DFT results

[HSE06] orthorhombic Mg₂ZnSe₂S in Cmc2₁, Al dopant on a Mg site: transition level above valence band (+1/0) = 3.48 eV, transition level below conduction band (+1/0) = 0.05 eV, transition level above valence band (0/-1) = 3.53 eV, transition level below conduction band (0/-1) = 0.01 eV
[r2SCAN+U] orthorhombic CoScO₃ in Pnma: energy above hull = 46 meV/atom, density = 5.45 g/cm³
[r2SCAN + SOC] hexagonal NdAgPb in P6₃mc, holes in the valence band (remark: The undoped crystal's own electrons and holes change the coefficient by 10 μV/K or more up to 10²⁰ per cm³ at 300 K, up to 10²⁰ at 600 K and up to 10²⁰ at 900 K, and the second set's often at heavier doping and lower temperature too. Those values, of which some even have their sign reversed, hang on the overlap, and on giving electrons and holes the same relaxation time. r2SCAN can close a real gap. In the DFT code and without spin-orbit coupling, HSE06 gives these bands no gap): Seebeck coefficient at 600 K (doping 1e+18 per cm³) = -31 μV/K, Seebeck coefficient at 600 K (doping 1e+19 per cm³) = -31 μV/K, Seebeck coefficient at 600 K (doping 1e+20 per cm³) = -26 μV/K, Seebeck coefficient at 600 K (doping 1e+21 per cm³) = 28 μV/K
[r2SCAN+rVV10] monoclinic NaAuGeTe₃ in P2₁/m: nearest neighbours (Au–Te) = 2.68 Å, nearest neighbours (Ge–Te) = 2.71 Å, nearest neighbours (Na–Te) = 3.19 Å
[r2SCAN+rVV10] 1L MoS₂/TiS₂ interface: unrelaxed work of separation = 0.282 J/m², spacing = 3.30 Å, work function of the contact = 5.98 eV, change of vacuum level on adding the sheet = -0.158 eV
[r2SCAN] monoclinic Ba₂SrCu₃F₁₄ in C2/c: elastic constant (C46) = -1.0 GPa
[r2SCAN] monoclinic Ca₂AgGa₆ in C2/m (remark: metallic, and in good metals electrons carry most of the heat): bulk over shear modulus = 2.19, longitudinal sound speed = 4.16 km/s, transverse sound speed = 2.22 km/s, mean sound speed = 2.48 km/s, Debye temperature = 272 K, minimum lattice thermal conductivity = 0.65 W/(m K)
[HSE06] rhombohedral SrCaTeSe in R3m, La dopant on a Ca site: transition level above valence band (+1/0) = 2.37 eV, transition level below conduction band (+1/0) = 0.04 eV